Simulation summary

Within r²SCAN+rVV10, ZrCoGe (Cmc2_1) is found to have a unit-cell volume of 186.4 Å³, a number of atoms in the cell of 12 and a volume per atom of 15.54 Å³.
KMgP (P4/nmm) was studied in PET-OMat-S+D3(BJ) (machine-learned potential), where its unit cell volume (6 atoms) equals 143.8 Å³ and its volume per atom equals 23.97 Å³.
Gd2S3-type scandium sesquioxide (Pnma) was studied in PET-MAD-S 1.6 (machine-learned potential), where its cell volume V equals 207.3 Å³, its number of formula units Z equals 4 and its volume per atom equals 10.37 Å³.
Within GGA-PBE, NaCl-type scandium monoarsenide is found to have a unit cell volume of 165.4 Å³ and a number of atoms in the cell of 8.
KSrPSe4 (P2_1/m) was studied in r²SCAN+rVV10, where its volume of the conventional unit cell (14 atoms) equals 407.8 Å³.
Within GGA-PBEsol, AgAlMo2O8 (P2/c) is found to have a unit cell volume (Z = 2) of 268.7 Å³.
La2AgAu (R-3m) was studied in WC, where its unit-cell volume (hexagonal axes) equals 352.7 Å³ and its number of formula units Z equals 3.
rock-salt SnTe (Fm-3m) was studied in GGA-PBEsol, where its unit cell volume equals 248.2 Å³ and its number of formula units Z equals 4.
Within rigid-ion Morse (force field), α-quartz GeO2 (P3121) is found to have a unit cell volume (Z = 3) of 149.6 Å³.
In3PAs2 (P3m1) was studied in GGA-PBEsol, where its cell volume equals 162.7 Å³ and its number of atoms in the cell equals 6.
Within r²SCAN, Y3IrAg2 (P-3m1) is found to have a cell volume of 133.4 Å³ and a number of formula units Z of 1.
Ba3B10O17Br2 (C2/c) was studied in r²SCAN, where its volume of the conventional unit cell equals 1714 Å³ and its number of formula units Z equals 4.
ZrSnPtS6 (P3m1) was studied in optPBE-vdW, where its volume of the conventional unit cell equals 202.2 Å³ and its number of atoms in the cell equals 9.
Within LDA, strontium hafnium sulfide (P3m1) is found to have a volume of the conventional unit cell of 109.6 Å³, a number of atoms in the cell of 5 and a volume per atom of 21.91 Å³.
Within r²SCAN, Ga2NAs (Pmn2_1) is found to have a unit cell volume of 130.5 Å³ and a number of formula units Z of 2.
V3Ni12Rh8B6 (Fm-3m) was studied in r²SCAN, where its unit-cell volume equals 1245 Å³ and its number of atoms in the cell equals 116.
cubic perovskite lead hafnium oxide was studied in GGA-PBE, where its unit-cell volume equals 72.44 Å³, its number of atoms in the cell equals 5 and its volume per atom equals 14.49 Å³.
Within GGA-PBEsol, PdCu6Zn (P4/mmm) is found to have a conventional cell volume (Z = 1) of 95.95 Å³.
YZr2Ni9 (P4/mmm) was studied in r²SCAN, where its unit-cell volume equals 158.0 Å³, its number of formula units Z equals 1 and its volume per atom equals 13.17 Å³.
Y2HfGeO7 (Cm) was studied in MACE-MPA-0 (machine-learned potential), where its volume of the conventional unit cell (Z = 2) equals 341.9 Å³.
Within PET-OMat-S (machine-learned potential), CrAl (Cmcm) is found to have a unit-cell volume of 108.6 Å³ and a number of formula units Z of 4.
Within r²SCAN+rVV10, LaAsSe (Pnma) is found to have a unit cell volume (12 atoms) of 305.6 Å³.
Within LDA, ordered Si0.5Sn0.5 (P-6m2) is found to have a volume of the unit cell of 104.6 Å³ and a number of atoms in the cell of 4.
Bi2OF4 (Cmcm) was studied in r²SCAN+rVV10, where its unit-cell volume (Z = 4) equals 408.8 Å³.
Pd2Pt2GeSi (P-6m2) was studied in GGA-PBE, where its volume of the unit cell equals 90.20 Å³, its number of formula units Z equals 1 and its volume per atom equals 15.03 Å³.
Mg3MnO4 (Cmmm) was studied in GGA-PBEsol (remark: not the ground state), where its unit-cell volume equals 155.7 Å³, its number of formula units Z equals 2 and its volume per atom equals 9.730 Å³.
Within r²SCAN, Ga3B2Sb5 (R3m) is found to have a cell volume V (hexagonal axes, Z = 3) of 732.1 Å³.
CaNi4Zn2 (P42/mnm) was studied in r²SCAN, where its unit cell volume equals 194.3 Å³, its number of atoms in the cell equals 14 and its volume per atom equals 13.88 Å³.
Within r²SCAN, Al38VN39 (P31m) is found to have a volume of the unit cell of 816.7 Å³ and a number of atoms in the cell of 78.
Within GGA-PBE, SrPbS2O8 (Pmc21) is found to have a cell volume of 327.8 Å³ and a number of atoms in the cell of 24.
C1b MnPtSn was studied in RPBE, where its volume of the conventional unit cell (12 atoms) equals 247.6 Å³.
Within PET-OMat-S (machine-learned potential), WMoIrRh (Pmmm) is found to have a unit cell volume (Z = 1) of 59.81 Å³.